- monoclinic Al3 Ca3 Ga1 (space group C2/m): r2SCAN meta-GGA second-order elastic constant C11 82.5 GPa, second-order elastic constant C12 31.1 GPa, second-order elastic constant C13 23.3 GPa, second-order elastic constant C22 59.0 GPa, second-order elastic constant C23 36.2 GPa, second-order elastic constant C33 79.9 GPa
- cubic Ba2 Co1 O6 U1 (space group Fm-3m): r2SCAN+U second-order elastic constant C11 178 GPa, second-order elastic constant C12 93.6 GPa, second-order elastic constant C44 56.4 GPa
- tetragonal Ge3 Mo1 Nb4 (space group I4/mcm): r2SCAN meta-GGA second-order elastic constant C11 368 GPa, second-order elastic constant C12 141 GPa, second-order elastic constant C13 109 GPa, second-order elastic constant C33 354 GPa, second-order elastic constant C44 89.1 GPa, second-order elastic constant C66 114 GPa
- triclinic Ca3 Mn5 O24 Sr5 Ti3 (space group P1): r2SCAN+U second-order elastic constant C24 -1.1 GPa, second-order elastic constant C25 -13.9 GPa, second-order elastic constant C26 -1.5 GPa, second-order elastic constant C34 -3.1 GPa, second-order elastic constant C35 5.6 GPa, second-order elastic constant C36 -2.9 GPa
- monoclinic Mg1 Se7 Y4 (space group Cm): r2SCAN+rVV10 second-order elastic constant C46 0.1 GPa
- monoclinic Al7 Ga4 Y3 (space group C2/m): r2SCAN meta-GGA second-order elastic constant C46 -1.0 GPa
- rhombohedral As12 Ba14 Sn3 (space group R3): r2SCAN+rVV10 second-order elastic constant C11 66.9 GPa, second-order elastic constant C12 22.7 GPa, second-order elastic constant C13 23.1 GPa, second-order elastic constant C33 54.4 GPa, second-order elastic constant C44 23.9 GPa, second-order elastic constant C14 2.3 GPa
- orthorhombic Au2 Bi1 Ca2 (space group Cmmm): r2SCAN+rVV10 second-order elastic constant C11 106 GPa, second-order elastic constant C12 46.8 GPa, second-order elastic constant C13 32.9 GPa, second-order elastic constant C22 123 GPa, second-order elastic constant C23 31.9 GPa, second-order elastic constant C33 77.2 GPa
- monoclinic C2 La2 Se1 (space group C2/c): r2SCAN meta-GGA second-order elastic constant C11 120 GPa, second-order elastic constant C12 59.6 GPa, second-order elastic constant C13 52.5 GPa, second-order elastic constant C22 101 GPa, second-order elastic constant C23 51.6 GPa, second-order elastic constant C33 119 GPa
- hexagonal Al6 Ba1 Sr2 (space group P6/mmm): r2SCAN meta-GGA second-order elastic constant C11 97.6 GPa, second-order elastic constant C12 29.8 GPa, second-order elastic constant C13 16.4 GPa, second-order elastic constant C33 63.4 GPa, second-order elastic constant C44 24.1 GPa
- orthorhombic As1 C1 Sc3 (space group Cmcm): r2SCAN meta-GGA second-order elastic constant C11 227 GPa, second-order elastic constant C12 59.0 GPa, second-order elastic constant C13 57.4 GPa, second-order elastic constant C22 142 GPa, second-order elastic constant C23 80.6 GPa, second-order elastic constant C33 228 GPa
- monoclinic Bi4 Pd5 (space group C2/m): r2SCAN meta-GGA second-order elastic constant C44 36.3 GPa, second-order elastic constant C55 31.0 GPa, second-order elastic constant C66 26.4 GPa, second-order elastic constant C15 1.9 GPa, second-order elastic constant C25 3.6 GPa, second-order elastic constant C35 4.4 GPa
- V5Fe2 (space group C2/m): r2SCAN meta-GGA second-order elastic constant C46 -5.0 GPa
- orthorhombic Ir1 Sc3 (space group Pnma): r2SCAN meta-GGA second-order elastic constant C44 34.0 GPa, second-order elastic constant C55 35.1 GPa, second-order elastic constant C66 44.6 GPa
- hexagonal Nb2 O9 Sr4 (space group P63/m): r2SCAN meta-GGA second-order elastic constant C11 180 GPa, second-order elastic constant C12 88.1 GPa, second-order elastic constant C13 57.7 GPa, second-order elastic constant C33 114 GPa, second-order elastic constant C44 41.3 GPa
- monoclinic C22H18O6 (space group C2): r2SCAN+rVV10 second-order elastic constant C46 -0.7 GPa
- orthorhombic Sb1 Se2 Y4 (space group Cmcm): r2SCAN+rVV10 second-order elastic constant C44 15.7 GPa, second-order elastic constant C55 37.7 GPa, second-order elastic constant C66 61.7 GPa
- C14H15BrN2O (space group P21): r2SCAN+rVV10 second-order elastic constant C46 -1.5 GPa
- Ni2PdTe6 (space group P-31m): r2SCAN+rVV10 second-order elastic constant C11 136 GPa, second-order elastic constant C12 48.9 GPa, second-order elastic constant C13 33.6 GPa, second-order elastic constant C33 60.7 GPa, second-order elastic constant C44 18.9 GPa, second-order elastic constant C15 9.0 GPa
- tetragonal Ir1 V5 W2 (space group I4/mmm): r2SCAN meta-GGA second-order elastic constant C11 464 GPa, second-order elastic constant C12 151 GPa, second-order elastic constant C13 160 GPa, second-order elastic constant C33 456 GPa, second-order elastic constant C44 91.5 GPa, second-order elastic constant C66 93.2 GPa
- La4Y3S8 (space group C2/m): r2SCAN+rVV10 second-order elastic constant C11 189 GPa, second-order elastic constant C12 23.2 GPa, second-order elastic constant C13 23.6 GPa, second-order elastic constant C22 186 GPa, second-order elastic constant C23 23.7 GPa, second-order elastic constant C33 185 GPa
- triclinic C4H8Br4STe (space group P-1): r2SCAN+rVV10 second-order elastic constant C45 -1.1 GPa, second-order elastic constant C46 -0.6 GPa, second-order elastic constant C56 -0.2 GPa
- LaY2 (space group P-3m1): r2SCAN meta-GGA second-order elastic constant C11 69.0 GPa, second-order elastic constant C12 18.3 GPa, second-order elastic constant C13 11.7 GPa, second-order elastic constant C33 76.7 GPa, second-order elastic constant C44 19.2 GPa, second-order elastic constant C14 -11.6 GPa
- triclinic Fe5 O16 P4 (space group P-1): r2SCAN+U second-order elastic constant C24 18.3 GPa, second-order elastic constant C25 7.6 GPa, second-order elastic constant C26 0.0 GPa, second-order elastic constant C34 25.5 GPa, second-order elastic constant C35 -2.0 GPa, second-order elastic constant C36 6.4 GPa